compound & symmetry & functional & remark & result \\
\hline
Fe$_{13}$Co$_{3}$ & P4/mmm & PBE & - & total magnetic moment 37.11 μB/formula unit \\
Fr$_{2}$MnI$_{4}$Cl$_{2}$ & I4/mmm & PBEsol+U & another spin order may be lower & net moment per formula unit 3.08 μB \\
sodium orthogermanate & P-43m & PBEsol & - & total spin moment per formula unit 0.00 μB \\
Ca$_{2}$Al$_{2}$Te$_{2}$S$_{3}$ & P-3m1 & r²SCAN & - & total spin moment 0.00 μB/formula unit \\
BaRuO4 & P21/c & r²SCAN & - & total magnetic moment 0.00 μB per formula unit \\
monoclinic indium orthovanadate & C2/m & r²SCAN & - & net moment per formula unit 0.00 μB \\
RbCrS$_{2}$O$_{8}$ & P-3 & PBEsol & - & magnetic moment per formula unit 3.0 μB \\
FeCo$_{2}$Pt$_{5}$Ni$_{2}$ & P4/mmm & r²SCAN & another spin order may be lower & magnetic moment per formula unit 10.87 μB \\
K$_{9}$Hg$_{5}$TlTe$_{5}$ & P1 & r2SCAN+rVV10 & - & magnetic moment 0.00 μB/formula unit \\
Nb$_{3}$Ir$_{2}$B$_{4}$ & Immm & r²SCAN & - & magnetic moment per formula unit 0.00 μB \\
caesium graphite & Cmmm & r²SCAN & - & total magnetic moment per formula unit 0.00 μB \\
Heusler Rh$_{2}$MnGe & Fm-3m & r²SCAN & - & total spin moment 5.01 μB/formula unit \\
Mn6NiGaN2 & Fm-3m & r²SCAN & - & magnetic moment per formula unit 21.14 μB \\
cubic BaZrO3 & Pm-3m & r2SCAN+rVV10 & - & total magnetic moment 0.00 μB per formula unit \\
Cd4FeOTe2Se2 & C2 & TPSS & another spin order may be lower & total magnetization 4.01 μB per formula unit \\
iodine(III) chloride & P-1 & r2SCAN+rVV10 & - & total magnetic moment 0.00 μB/formula unit \\